Simulation summary

At the GGA-PBE level, cubic V3Rh (Pm-3n) shows a cell volume V (8 atoms) of 108.8 Å³ and a volume per atom of 13.60 Å³.
At the r2SCAN meta-GGA level, tetragonal NdY2O3Br3 (P4/nmm) shows a cell volume V (Z = 2) of 388.1 Å³.
At the PET-OMat-S (machine-learned potential) level, tetragonal Al4P2AsSb (P-4m2) shows a cell volume V of 189.0 Å³ and a number of formula units Z of 1.
At the r2SCAN meta-GGA level, tetragonal LaCr2SiGeC (P4mm) shows a cell volume V of 92.30 Å³, a number of atoms in the cell of 6 and a volume per atom of 15.38 Å³.
At the r2SCAN meta-GGA level, tetragonal Ba2GeSiP4 (P41212) shows a cell volume V of 1630 Å³ and a number of formula units Z of 8.
At the r2SCAN+rVV10 level, TiSiSe (Pnma) shows a cell volume V of 195.5 Å³ and a number of atoms in the cell of 12.
At the GGA-PBEsol level, cubic Ti2CrFe (Fm-3m) shows a cell volume V (16 atoms) of 207.9 Å³.
According to r2SCAN meta-GGA, V4AlSn (Cmmm) has a cell volume V of 183.7 Å³, a number of formula units Z of 2 and a volume per atom of 15.31 Å³.
At the HSE06 hybrid DFT level, garnet-type Sr3Sc2Ge3O12 shows a cell volume V (Z = 8) of 2102 Å³.
At the r2SCAN meta-GGA level, CaInGaTe2S2 (P1) shows a cell volume V of 211.7 Å³, a number of atoms in the cell of 7 and a volume per atom of 30.25 Å³.
According to rev-vdW-DF2, trigonal Ti2Pt3S4Se6 (P3m1) has a cell volume V (15 atoms) of 308.7 Å³ and a volume per atom of 20.58 Å³.
According to PET-OMat-S (machine-learned potential), Sc3Pd2Zn (P4/mmm) has a cell volume V (Z = 1) of 110.5 Å³.
At the rev-vdW-DF2 level, orthorhombic FrRbS (Pnma) shows a cell volume V (Z = 4) of 452.9 Å³.
At the r2SCAN meta-GGA level, orthorhombic Ca2Ag3Zn4 (Fmmm) shows a cell volume V (36 atoms) of 711.4 Å³.
At the r2SCAN meta-GGA level, BeCdSi2As4 (I-4) shows a cell volume V (16 atoms) of 341.9 Å³ and a volume per atom of 21.37 Å³.
According to PET-OMat-S (machine-learned potential), Ga2AlP3 (C2221) has a cell volume V (Z = 4) of 501.0 Å³.